With r²SCAN, we obtain for the (001) surface of CsCeF5 (space group P21/c) (ending in CsF over Cs) a surface energy σ of 0.31 J/m².
With r2SCAN+rVV10, we obtain for trigonal Cs2LaGdS4 (space group P-3m1) a principal component of the electric field gradient at the cesium site of -15.8 ×10²¹ V/m², an electric field gradient asymmetry η at the cesium nucleus of 0.00, an absolute value of the nuclear quadrupole coupling constant of cesium of 1.31 MHz, a highest ν_NQR(Cs) of 0.280 MHz, a principal component of the electric field gradient at the lanthanum site of 4.06 ×10²¹ V/m² and an electric field gradient asymmetry η at the lanthanum nucleus of 0.00.
Calculations on triclinic Ag7AlF12 (space group P-1) with r²SCAN yield an average Bader charge of Ag of 0.92 e, an average Bader charge of Al of 2.63 e and an average Bader charge of F of -0.76 e.
Calculations on orthorhombic V2RuIr5 (space group Pbam) with r²SCAN yield an unscreened free-carrier plasma energy ħω_p of 5.06 eV, a minimum unscreened plasma energy over polarizations of 4.99 eV, a solar absorptance αs (opaque) of 30 %, a daylight transmittance of a 10 nm film of 7 %, a spectral extent of optical hyperbolicity of 0.00 eV and an average interband ε₂ between 800 and 2500 nm of 64.
Calculations on monoclinic KIBr (space group C2/m) with HSE06 yield a computed Eg (direct) of 2.83 eV, a computed energy gap including spin-orbit interaction of 2.66 eV and a computed spin-orbit-corrected direct band-gap energy of 2.67 eV.
With r2SCAN+U, we obtain for trigonal PrCrTeO6 (space group P-31c) a mean Bader atomic volume of praseodymium of 17.9 Å³, a mean Bader atomic volume of chromium of 7.7 Å³, a mean Bader atomic volume of tellurium of 8.4 Å³ and a mean Bader atomic volume of oxygen of 14.2 Å³.
Calculations on HfO2(100) [Pca21] with an orthorhombic GeS(001) overlayer with r2SCAN+rVV10 with HSE06 band edges yield a valence-band offset (GeS minus HfO2) of 2.90 eV and a conduction-band offset (GeS minus HfO2) of -1.45 eV.
Calculations on free carriers (electrons) in orthorhombic BaIn2Te4 (space group Cccm) with HSE06 + spin-orbit coupling yield a thermopower at room temperature for a doping level of 1e+18 cm⁻³ of -330 μV K⁻¹, a thermopower at room temperature for a doping level of 1e+19 cm⁻³ of -151 μV K⁻¹ and a thermopower at room temperature for a doping level of 1e+20 cm⁻³ of -65 μV K⁻¹.
With r²SCAN, we obtain for rhombohedral YFe2Ni (space group R-3m) an average Bader charge of Y of 1.52 e, an average Bader charge of Fe of -0.35 e and an average Bader charge of Ni of -0.81 e.
With r²SCAN, we obtain for cubic Cu3TiS4 (space group P-43m) a B0 of 39 GPa.
Calculations on a neutral vacancy on the P sublattice (site 5 of 6) in monoclinic In3GaAl2P6 (space group Cm) (36-atom cell, from the pure elements) with PBEsol yield a formation enthalpy of 2.62 eV.
With r²SCAN, we obtain for a (010)-oriented surface of monoclinic Rb2SiS3 (space group C2/m) a surface energy σ of 0.19 J/m².
Calculations on a cubic PbTe(100)/trigonal SrMg2N2(0001) junction with r2SCAN+rVV10 yield a work of separation W_sep of 0.706 J/m², a minimum interfacial distance of 2.42 Å and an interface dipole potential of 1.24 eV.
With HSE06, we obtain for orthorhombic BeSnCl4 (space group Pmn21) a computed band-gap energy of 3.94 eV.
Calculations on the interface of BaZrO3 with BaHfxTi1−xO3 (x = 0.5), (001) orientation, at the in-plane lattice constant of BaZrO3 with a dielectric-dependent hybrid + spin-orbit coupling (remark: this method failed a lab check: barrier for electrons) yield a conduction-band offset (BaHf0.5Ti0.5O3 minus BaZrO3) of -0.806 eV.
With r²SCAN, we obtain for tetragonal CaY3Zn4 (space group P4/mmm) an absolute value of the nuclear quadrupole coupling constant of zinc of 2.41 MHz and a highest ν_NQR(Zn) of 0.639 MHz.
With r2SCAN+U, we obtain for orthorhombic ZnVO3 (space group Cmcm) (at 300 K) a median mean free path Λ of thermal energy carriers of 41 nm, a median group speed of heat-conducting phonon modes of 3.8 km/s and a median lifetime of heat-carrying phonons of 10 ps.
With r²SCAN, we obtain for monoclinic Fe4CoIr (space group C2/m) a principal component of the electric field gradient at the cobalt site of -0.36 ×10²¹ V/m², an absolute value of the nuclear quadrupole coupling constant of cobalt of 3.69 MHz and a highest ν_NQR(Co) of 0.764 MHz.
With HSE06, we obtain for ZnSeO3 (space group Pnma) (temperature: 300) a maximum directional lattice thermal conductivity κ_lat at room temperature (BTE with HSE06 force constants) of 1.55 W/mK, an average lattice thermal conductivity without isotope scattering at room temperature from the Boltzmann transport equation using HSE06 of 1.39 W/mK, a proportion of heat-carrying phonon scattering due to 4-phonon interactions at room temperature (Peierls-Boltzmann equation, HSE06 hybrid functional) of 18.6 %, a phonon mean free path at which the normalized cumulative κL reaches 0.5 (BTE with HSE06, T = 300 K) of 2.2 nm, a lattice thermal conductivity along the a axis at room temperature from the Boltzmann transport equation with HSE06 of 1.41 W/mK and a bb component of the lattice thermal conductivity tensor at room temperature (BTE with HSE06 force constants) of 1.55 W/mK.
Calculations on KAs4O6Cl (space group P6/mmm) with HSE06 yield a computed Eg (direct) of 4.84 eV and a computed energy gap including spin-orbit interaction of 4.67 eV.
With r²SCAN, we obtain for cubic indium vanadate (InVO4) (space group F-43m) a frequency of the lowest Γ-point optical mode (negative values denote imaginary frequencies) of -56.05 cm⁻¹.
Calculations on BeAl6O10 (space group P21/c) with SCAN yield a computed band-gap energy of 6.41 eV.
Calculations on orthorhombic MgTi3N4 (space group Cmmm) with r²SCAN yield a reflectance (λ = 450 nm) of 25 %, a reflectance (λ = 550 nm) of 19 %, a reflectance (λ = 633 nm) of 17 % and a reflectance (λ = 650 nm) of 21 %.
Calculations on tetragonal TiTa4Co5 (space group P4/mmm) with PBEsol yield a mass density of 13.21 g cm⁻³, an average nearest-neighbour interatomic distance of 2.586 Å, an a-axis lattice constant of 2.797 Å, a c of 17.14 Å and a ⟨dNN⟩ (Co site, 8-fold coordination) of 2.619 Å.